Simulation summary

Rh4CoGa5 (P4/mmm) / PET-OMat-S (machine-learned potential) / unit-cell volume (Z = 1): 136.3 Å³ / volume per atom: 13.63 Å³
Tm3O4F (#12) / r2SCAN / unit-cell volume: 1221 Å³ / number of atoms in the cell: 96
ordered AlP0.5Sb0.5 (#115) / optPBE-vdW / volume of the unit cell: 101.5 Å³ / number of atoms in the cell: 4 / volume per atom: 25.38 Å³
BiCmBr6 (#146) / r2SCAN+rVV10 / unit cell volume (hexagonal axes): 852.2 Å³ / number of atoms in the cell: 24
PdTiSi2 (#11) / PET-OMAD-S (machine-learned potential) / cell volume V: 117.0 Å³ / number of formula units Z: 2 / volume per atom: 14.63 Å³
Sn2VSe6 (#148) / rev-vdW-DF2 / unit cell volume (hexagonal axes, Z = 3): 645.7 Å³ / volume per atom: 23.91 Å³
GeS2Br6F6 (#147) / HSE06+D3 / cell volume (Z = 1): 339.4 Å³ / volume per atom: 22.63 Å³
GaIrTiZn (#216) / TM / cell volume V: 228.0 Å³ / number of formula units Z: 4 / volume per atom: 14.25 Å³
fcc Ni / PBE / unit cell volume: 43.54 Å³ / number of atoms in the cell: 4 / volume per atom: 10.88 Å³
Nb6MoMn (Fmmm) / PBEsol / cell volume V (32 atoms): 520.7 Å³
ZrNiCd (P-62m) / r2SCAN / volume of the unit cell (9 atoms): 156.2 Å³ / volume per atom: 17.36 Å³
Pd4GeTi (#187) / MACE-MPA-0 (machine-learned potential) / volume of the unit cell (6 atoms): 92.33 Å³ / volume per atom: 15.39 Å³